With r2SCAN+rVV10, we obtain for Rb$_6$Ta$_4$S$_{25}$ (C2/c, no. 15) an average Bader volume of Rb of 28.3 Å³, an average Bader volume of Ta of 12.2 Å³ and an average Bader volume of S of 28.3 Å³.
With DFT (r2SCAN), we obtain for ordered Cs$_{0.25}$Rb$_{0.25}$Na$_{0.5}$Br$_{0.25}$Cl$_{0.75}$ (Cm, no. 8) a lowest optical-branch frequency at the BZ center (negative for an imaginary mode) of 51.84 1/cm.